{"compound": "defect chalcopyrite HgGa2Se4", "space_group": "I-4", "system": "at 600 K", "method": "r2SCAN+rVV10", "cubic forces at classical thermal displacements percent of harmonic": 28, "four phonon percent of heat carrying phonons scattering": 25, "tunnelling percent of conductivity": 10}
{"compound": "B4Mn3O12Y", "space_group": "R3", "system": "calculated at 300 K", "method": "r2SCAN+U", "cubic forces at classical thermal displacements percent of harmonic": 13, "four phonon percent of heat carrying phonons scattering": 6, "tunnelling percent of conductivity": 16}
{"compound": "LaCuW2O8", "space_group": "P-1", "system": "at 300 K", "method": "DFT-r2SCAN", "cubic forces at classical thermal displacements percent of harmonic": 15, "four phonon percent of heat carrying phonons scattering": 15, "tunnelling percent of conductivity": 18}
{"compound": "GaHo3S6", "space_group": "Cmc21", "system": "calculated at 600 K", "method": "DFT-r2SCAN", "cubic forces at classical thermal displacements percent of harmonic": 25, "four phonon percent of heat carrying phonons scattering": 9, "tunnelling percent of conductivity": 16}
{"compound": "orthorhombic-I zirconia", "space_group": "Pbca", "system": "calculated at 600 K", "method": "DFT-r2SCAN", "cubic forces at classical thermal displacements percent of harmonic": 18, "four phonon percent of heat carrying phonons scattering": 5, "tunnelling percent of conductivity": 17}
{"compound": "pyrochlore Mn2O7Y2", "system": "calculated at 300 K", "method": "r2SCAN+U", "cubic forces at classical thermal displacements percent of harmonic": 13, "four phonon percent of heat carrying phonons scattering": 14, "tunnelling percent of conductivity": 10}
{"compound": "BiInPt2Ti2", "space_group": "I-42d", "system": "calculated at 600 K", "method": "DFT-r2SCAN", "cubic forces at classical thermal displacements percent of harmonic": 22, "four phonon percent of heat carrying phonons scattering": 10, "tunnelling percent of conductivity": 4}
{"compound": "Ti(SO3)2", "space_group": "P21/c", "system": "at 300 K", "method": "r2SCAN+U", "cubic forces at classical thermal displacements percent of harmonic": 14}
{"compound": "Ac3Cs3Se8Th", "space_group": "R-3m", "system": "calculated at 300 K", "method": "r2SCAN+rVV10", "cubic forces at classical thermal displacements percent of harmonic": 21, "four phonon percent of heat carrying phonons scattering": 8, "tunnelling percent of conductivity": 11}
{"compound": "SrGa4S7", "space_group": "Pmn21", "system": "at 600 K", "method": "DFT-r2SCAN", "cubic forces at classical thermal displacements percent of harmonic": 25, "four phonon percent of heat carrying phonons scattering": 24, "tunnelling percent of conductivity": 41}
{"compound": "CaY2O4", "space_group": "Fd-3m", "system": "at 600 K", "method": "DFT-r2SCAN", "cubic forces at classical thermal displacements percent of harmonic": 22, "four phonon percent of heat carrying phonons scattering": 7, "tunnelling percent of conductivity": 7}
{"compound": "CaF6Pd", "space_group": "P-31c", "system": "calculated at 300 K", "method": "DFT-r2SCAN", "cubic forces at classical thermal displacements percent of harmonic": 17, "four phonon percent of heat carrying phonons scattering": 22, "tunnelling percent of conductivity": 21}
{"compound": "ordered W0.5Mo0.5S2", "space_group": "P-6m2", "system": "calculated at 300 K", "method": "r2SCAN+rVV10", "cubic forces at classical thermal displacements percent of harmonic": 11, "four phonon percent of heat carrying phonons scattering": 4, "tunnelling percent of conductivity": 0.00}
{"compound": "In2O5Sn", "space_group": "Cmcm", "system": "calculated at 600 K", "method": "DFT-r2SCAN", "cubic forces at classical thermal displacements percent of harmonic": 21, "four phonon percent of heat carrying phonons scattering": 16, "tunnelling percent of conductivity": 14}
{"compound": "AlNb2", "space_group": "P42/mnm", "system": "calculated at 600 K", "method": "DFT-r2SCAN", "cubic forces at classical thermal displacements percent of harmonic": 16, "four phonon percent of heat carrying phonons scattering": 4, "tunnelling percent of conductivity": 4}
{"compound": "B5CaF3O7", "space_group": "Cmc21", "system": "calculated at 300 K", "method": "DFT-r2SCAN", "cubic forces at classical thermal displacements percent of harmonic": 11}